r2SCAN+rVV10 predicts that AuGeF6 [P-1, No. 2] has an electron effective mass along the a axis of 18 mₑ. r2SCAN+U gives Mo2NiTlO8 [P-3m1, No. 164] an effective mass of electrons in the (001) plane of 14 mₑ and an effective mass of electrons along the crystallographic c axis of 2.8 mₑ. r2SCAN+rVV10 predicts that SnCuBiSe3 [P21/m, No. 11] has an effective mass mn* for electrons 2° away from the a axis of 0.17 mₑ, an electron mass parallel to the b-axis of 0.25 mₑ and an effective mass of electrons at an angle of 2° to the normal of the ab plane of 0.64 mₑ. r2SCAN+U predicts that NiTl2O4 [Ima2, No. 46] has an effective mass of electrons along the crystallographic c axis of 0.12 mₑ, an electron mass parallel to the b-axis of 0.14 mₑ and an electron effective mass along the a axis of 0.18 mₑ. r²SCAN predicts that WLa2N4 [Fddd, No. 70] has an electron effective mass along the a axis of 0.30 mₑ, an electron mass parallel to the b-axis of 0.56 mₑ and an effective mass of electrons along the crystallographic c axis of 0.76 mₑ. r2SCAN+rVV10 predicts that Na2NdPmTe4 [P2/m] has an effective mass of electrons at an angle of 4° to the normal of the ab plane of 0.58 mₑ and a me* perpendicular to that axis of 0.40 mₑ. r2SCAN+U gives UGeCl6 [R-3, No. 148] an effective mass of electrons in the (001) plane of 4.1 mₑ and an effective mass of electrons along the crystallographic c axis of 3.5 mₑ. r²SCAN predicts that WTiTlO5F [Ima2, No. 46] has an electron effective mass along the a axis of 1.8 mₑ, an effective mass of electrons along the crystallographic c axis of 2.4 mₑ and an electron mass parallel to the b-axis of 2.5 mₑ. r²SCAN gives RbTaTeO6 [Imma] an effective mass of electrons along the crystallographic c axis of 0.49 mₑ, an electron effective mass along the a axis of 0.65 mₑ and an electron mass parallel to the b-axis of 1.2 mₑ. r2SCAN+U predicts that PaCo2CsO6 [Cmcm, No. 63] has an electron mass parallel to the b-axis of 9.1 mₑ, an electron effective mass along the a axis of 17 mₑ and an effective mass of electrons along the crystallographic c axis of 35 mₑ. r2SCAN+rVV10 gives C11H13BrN2O2 [P21, No. 4] an electron effective mass along the a axis of 1.3 mₑ and an electron mass parallel to the b-axis of 1.7 mₑ. r2SCAN+rVV10 gives CuBiRbCl6 [C2, No. 5] an electron m* at 13° relative to [101] of 4.5 mₑ, an electron mass parallel to the b-axis of 8.2 mₑ and an electron m* at 13° relative to [10−1] of 14 mₑ.